DFT results

| Compound | Space group | Functional | Unit-cell volume (Z = 2) [Å³] |
|---|---|---|---|
| Cu2SnS2Te | Imm2, No. 44 | SG4 | 262.4 |